Q: What does r²SCAN with HSE06 band edges give for AlN (0001) contacted by TiZn$_{3}$ (remark: this method failed its lab check)?
A: The electron barrier height is 2.65 eV and the hole barrier height is 2.95 eV.

Task: estimate the r²SCAN+rVV10 result for trigonal Ag$_{2}$F (10-10) grown on tetragonal SnF$_{4}$ (001) (remark: this method failed a lab check: work of separation).
Answer: work of separation W$_{sep}$ 0.419 J m-2

Q: What does DFT (r2SCAN) give for the (201) surface of L10-ordered IrMn?
A: The work function φ is 4.5 eV.

Task: estimate the r²SCAN+rVV10 result for RbH$_{3}$S$_{2}$ [P-1].
Answer: electron band mass 0.38 m0